Simulation summary

Fe3Mo3Pt2 (space group R32) by DFT (r2SCAN) (remark: doubtful: it relaxed to a cell whose proportions differ from the given one's by over 8%) => conventional cell volume (hexagonal axes) 342.5 Å³, number of atoms in the cell 24
La2Ni2Se5 (space group P42/m) by r2SCAN+rVV10 => unit cell volume (Z = 2) 432.9 Å³, volume per atom 24.05 Å³
Nb2TiC (space group P63/mmc) by DFT (PBE) => volume of the unit cell (Z = 2) 121.1 Å³
Li3Fe2O5 (space group P-1) by r2SCAN+U => unit-cell volume (20 atoms) 172.4 Å³
Cu6Al19Se32 (space group P-4) by DFT (r2SCAN) => cell volume (Z = 1) 1341 Å³, volume per atom 23.53 Å³
AgGe2AsP2 (space group Cmc21) by HSE06+D3 => conventional cell volume (24 atoms) 503.3 Å³
MgRh2H5 (space group P4/mmm) by DFT (r2SCAN) => cell volume 70.72 Å³, number of formula units Z 1, volume per atom 8.840 Å³
AlSnAsO4 (space group Pmc21) by r2SCAN+rVV10 => unit cell volume 366.5 Å³, number of atoms in the cell 28